{"formula": "Fe3Au2", "sg": "P4/mmm", "xc": "GGA-PBEsol", "bulk elastic modulus [GPa]": 176}
{"formula": "Rb3Mo10O30", "sg": "C2/m", "xc": "HSE", "computed energy band gap [eV]": 0.00}